Calculated properties

* MnK2Br4Cl2 (space group I4/mmm): r2SCAN+U+rVV10 electron density of states mass 0.86 m_e, effective density of conduction states at 300 K 2e+19 per cm³, distance to the next conduction band of its spin 0.30 eV, hole mass 1.0 m_e, hole density of states mass 2.2 m_e, effective density of valence states at 300 K 8.2e+19 per cm³
* MgCo3O(PO4)3 (space group P-1): r2SCAN+U electron density of states mass 15 m_e, effective density of conduction states at 300 K 1.4e+21 per cm³, distance to the next conduction band of its spin 0.21 eV, hole mass 13 m_e, hole density of states mass 10 m_e, effective density of valence states at 300 K 8.4e+20 per cm³
* silver telluride (AgTe) (space group Pnma): r2SCAN+rVV10 electron density of states mass 0.28 m_e, effective density of conduction states at 300 K 3.7e+18 per cm³, distance to the next conduction band 0.40 eV, hole mass 1.1 m_e, hole density of states mass 2.1 m_e, effective density of valence states at 300 K 7.7e+19 per cm³
* thallium calcium bismuth chloride (TlCa2BiCl8) (space group P2/m): r2SCAN+rVV10 electron density of states mass 3.3 m_e, effective density of conduction states at 300 K 1.5e+20 per cm³, distance to the next conduction band 0.25 eV, hole mass 1.5 m_e, hole density of states mass 2.4 m_e, effective density of valence states at 300 K 9.5e+19 per cm³
* Ce2I3Cl3 (space group P-6): r2SCAN+U electron density of states mass 27 m_e, effective density of conduction states at 300 K 3.5e+21 per cm³, distance to the next conduction band of its spin 0.00 eV, distance to the conduction bottom of the other spin 0.82 eV, hole mass 8.1 m_e, hole density of states mass 6.5 m_e
* barium osmium oxide (Ba2OsO6) (space group Fm-3m): r²SCAN electron density of states mass 2.2 m_e, effective density of conduction states at 300 K 8.1e+19 per cm³, distance to the next conduction band 0.73 eV, hole mass 3.4 m_e, hole density of states mass 11 m_e, effective density of valence states at 300 K 8.9e+20 per cm³
* sodium mercury zinc fluoride (Na2HgZnF8) (space group P-1): r²SCAN electron density of states mass 17 m_e, effective density of conduction states at 300 K 1.7e+21 per cm³, distance to the next conduction band of its spin 0.63 eV, hole mass 14 m_e, hole density of states mass 19 m_e, effective density of valence states at 300 K 2.1e+21 per cm³
* rubidium potassium cobalt bromide (RbKCo2Br8) (space group P1): r2SCAN+U+rVV10 electron density of states mass 11 m_e, effective density of conduction states at 300 K 8.6e+20 per cm³, distance to the next conduction band of its spin 0.06 eV, hole mass 11 m_e, hole density of states mass 8.7 m_e, effective density of valence states at 300 K 6.5e+20 per cm³
* CrSbTe (space group P2_13): r²SCAN electron density of states mass 1.8 m_e, effective density of conduction states at 300 K 5.9e+19 per cm³, distance to the next conduction band of its spin 0.00 eV, distance to the conduction bottom of the other spin 0.61 eV, hole mass 0.52 m_e, hole density of states mass 2.1 m_e
* potassium manganese tin chloride (KMnSnCl5) (space group C2/c): r2SCAN+U+rVV10 electron density of states mass 3.0 m_e, effective density of conduction states at 300 K 1.3e+20 per cm³, distance to the next conduction band of its spin 0.12 eV, hole mass 1.7 m_e, hole density of states mass 2.4 m_e, effective density of valence states at 300 K 9.4e+19 per cm³
* YbCrO3 (space group Pnma): r2SCAN+U electron density of states mass 45 m_e, effective density of conduction states at 300 K 7.6e+21 per cm³, distance to the next conduction band of its spin 0.00 eV, hole mass 4.0 m_e, hole density of states mass 5.4 m_e, effective density of valence states at 300 K 3.2e+20 per cm³
* C19H11NO2 (space group Pc): r2SCAN+rVV10 electron density of states mass 7.5 m_e, effective density of conduction states at 300 K 5.2e+20 per cm³, distance to the next conduction band 0.00 eV, hole mass 3.2 m_e, hole density of states mass 2.7 m_e, effective density of valence states at 300 K 1.1e+20 per cm³